Crystal & Space group & Method & Result \\
\hline
LaCrCo8Si4 & I4/mcm & r2SCAN & enthalpy of formation -0.34 eV/atom \\
Y2Mn3RuSi4 & P-4m2 & r2SCAN & C11 209 GPa; C12 69.8 GPa; C13 68.4 GPa; C33 215 GPa; C44 88.6 GPa; C66 87.5 GPa \\
Sr6Co3FeO12 & C2 & r²SCAN+U & effective DOS N_v (T = 300 K) 2.4e+20 per cm³; spacing between the uppermost valence band and the next one of like spin 0.01 eV; absolute energy difference between the majority- and minority-spin VBMs 0.25 eV \\
Ca2Pt7CuP3 & I-4m2 & r2SCAN & Ca 3d partial density of states at the Fermi level per eV per Ca atom 0.13; Pt 5d partial density of states at the Fermi level per eV per Pt atom 0.26; Cu 3d partial density of states at the Fermi level per eV per Cu atom 0.29; P 3p partial density of states at the Fermi level per eV per P atom 0.30 \\